formula & symmetry & functional & volume of the conventional unit cell (hexagonal axes) [Å³] & number of atoms in the cell & volume per atom [Å³] \\
\hline
alpha-Hg & R-3m & HSE & 83.12 & 3 & 27.71 \\